Calculated properties

compound, space group, case, method, result
SrFeZnGa2, P4/mmm, -, r²SCAN, "Drude plasma frequency 1.23 eV; root-mean-square Fermi velocity 3.25 ×10⁵ m/s; figure of merit ρ_0λ 117 ×10⁻¹⁶ Ω m²; minimum unscreened plasma frequency 1.03 eV; ω_p,max 1.32 eV; resistivity–mean free path product along the best axis 104 ×10⁻¹⁶ Ω m²"
SrGeV2O8, C2/m, -, r²SCAN, heat of formation -2.57 eV per atom
zircon-type ScPO₄, -, (100) slab, r²SCAN, specific surface energy 0.75 J/m^2
tetragonal Ge2 O7 Sr2 Zn1, P-42₁m, -, r²SCAN, C11 140 GPa; C12 71.1 GPa; C13 53.9 GPa; C33 142 GPa; C44 32.8 GPa; C66 48.4 GPa
hexagonal Ag1 Cs1 Te1, P6₃/mmc, -, PBEsol, computed min. direct gap 0.533 eV
orthorhombic P6 Si2 Sr5, Pbam, -, r2SCAN+rVV10, mass-specific isochoric heat capacity at 298 K 0.433 J g⁻¹ K⁻¹
monoclinic Bi2 La2 P1 Sb1 Y2, P2/m, (100) in-plane biaxial strain of -1.2%, PBEsol, lowest Γ-point phonon frequency excluding acoustic modes (imaginary reported as negative) 53.88 1/cm
tetragonal Bi1 Mn1 O6 Os1, P4₂nm, -, HSE06, magnitude of the largest Mn magnetic moment within atomic spheres 4.11 μ_B; magnitude of the largest Os magnetic moment within atomic spheres 0.65 μ_B